Task: estimate the r²SCAN result for Cu₄Ca₂GeP₃ (P4̄m2, tetragonal).
Answer: number of 3p electrons per phosphorus atom in filled states 4.3 and occupied P 3p band center relative to the Fermi level -3.74 eV

Task: estimate the r2SCAN+rVV10 result for Rb₄EuBr₆ (rubidium europium bromide) (R3̄c, rhombohedral).
Answer: number of 4p electrons per rubidium atom in filled states 6.0, normalized first moment of the occupied Rb 4p projected density of states about the VBM -12.72 eV, number of 5d electrons per europium atom in filled states 1.3, number of 4f electrons per europium atom in filled states 7.0, normalized first moment of the occupied Eu 4f projected density of states about the VBM -0.04 eV and number of 4p electrons per bromine atom in filled states 5.6

Task: estimate the r²SCAN result for BiIr₂O₆ (bismuth iridium oxide) (P3̄1m, trigonal).
Answer: number of 2p electrons per oxygen atom in filled states 4.9 and normalized first moment of the occupied O 2p projected density of states about the VBM -4.63 eV

Task: estimate the r2SCAN+rVV10 result for C₉H₅O₅Re (P1̄, triclinic).
Answer: number of 2p electrons per oxygen atom in filled states 4.5 and normalized first moment of the occupied O 2p projected density of states about the VBM -4.99 eV

Task: estimate the r²SCAN result for HfZrCr₄ intermetallic (F222, orthorhombic).
Answer: number of 5d electrons per hafnium atom in filled states 3.0, occupied Hf 5d band center relative to the Fermi level -1.57 eV, number of 4d electrons per zirconium atom in filled states 3.1, occupied Zr 4d band center relative to the Fermi level -1.56 eV, number of 3d electrons per chromium atom in filled states 5.1 and occupied Cr 3d band center relative to the Fermi level -1.78 eV

Q: What does r²SCAN give for Hg₂ZnO₆Se (P1̄, triclinic)?
A: The number of 5d electrons per mercury atom in filled states is 9.7, the normalized first moment of the occupied Hg 5d projected density of states about the VBM is -5.24 eV, the number of 3d electrons per zinc atom in filled states is 9.9, the normalized first moment of the occupied Zn 3d projected density of states about the VBM is -4.20 eV, the number of 4p electrons per selenium atom in filled states is 1.4 and the normalized first moment of the occupied Se 4p projected density of states about the VBM is -5.93 eV.

Task: estimate the r2SCAN+U result for KPb₂PuBr₈ (potassium lead plutonium bromide) (P2/m, monoclinic).
Answer: number of 3p electrons per potassium atom in filled states 6.0, normalized first moment of the occupied K 3p projected density of states about the VBM -12.37 eV, number of 6s electrons per lead atom in filled states 2.0, normalized first moment of the occupied Pb 6s projected density of states about the VBM -6.78 eV, number of 6p electrons per lead atom in filled states 1.3 and number of 6d electrons per plutonium atom in filled states 1.8

Task: estimate the r2SCAN+rVV10 result for NbRb₂Se₂S (C2/m, monoclinic).
Answer: number of 4p electrons per rubidium atom in filled states 6.0, normalized first moment of the occupied Rb 4p projected density of states about the VBM -11.30 eV, number of 4d electrons per niobium atom in filled states 4.0, number of 4p electrons per selenium atom in filled states 4.8, normalized first moment of the occupied Se 4p projected density of states about the VBM -2.30 eV and number of 3p electrons per sulfur atom in filled states 4.6